First-principles data

r2SCAN run on RbAlIn2I6 (space group R3) finished: cell volume V (hexagonal axes) = 1341 Å³, number of formula units Z = 3, volume per atom = 44.69 Å³
PBEsol run on Ni2Ir4W5Mo (space group No. 8) finished: cell volume V (24 atoms) = 342.2 Å³, volume per atom = 14.26 Å³
r2SCAN run on Cu5Mg5SrBa (space group No. 47) finished: volume of the unit cell (Z = 1) = 256.9 Å³, volume per atom = 21.41 Å³
GFN1-xTB (tight binding) run on Pd7Ir (space group No. 225) finished: cell volume = 500.3 Å³, number of atoms in the cell = 32, volume per atom = 15.63 Å³
r2SCAN run on Ga3Pd2La (space group No. 191) finished: cell volume (6 atoms) = 110.0 Å³
r2SCAN run on RhRuHf2 (space group No. 225) finished: unit cell volume = 272.0 Å³, number of formula units Z = 4, volume per atom = 17.00 Å³
SevenNet-l3i5 (machine-learned potential) run on Mg2GeO4 (space group Fd-3m) finished: volume of the unit cell (Z = 8) = 582.1 Å³
HSE06 run on Ga2Ag2TeSe3 (space group No. 5) finished: unit-cell volume = 424.0 Å³, number of atoms in the cell = 16
PET-OMAD-S (machine-learned potential) run on W3Ge2Si4 (space group No. 139) finished: volume of the unit cell = 249.9 Å³, number of formula units Z = 2
r2SCAN run on Sc2CaO4 (space group No. 227) finished: volume of the unit cell (Z = 8) = 745.4 Å³
PBEsol run on HgZn7S4Se4 (space group P3m1) finished: unit cell volume = 343.1 Å³, number of atoms in the cell = 16, volume per atom = 21.45 Å³
PET-OMAD-S (machine-learned potential) run on Ga5P2As2Sb (space group No. 44) finished: unit cell volume = 452.1 Å³, number of formula units Z = 2, volume per atom = 22.61 Å³
r²SCAN+rVV10 run on HfCu2NaCl8 (space group No. 2) finished: volume of the conventional unit cell = 289.7 Å³, number of formula units Z = 1, volume per atom = 24.14 Å³
r²SCANh run on Cu15AgP16N32 (space group No. 82) finished: unit cell volume = 1233 Å³, number of formula units Z = 2
LDA run on AlNbN2 (space group No. 164) finished: unit cell volume (4 atoms) = 37.52 Å³
PBEsol run on NaHgPbSb (space group F-43m) finished: unit cell volume = 436.0 Å³, number of formula units Z = 4, volume per atom = 27.25 Å³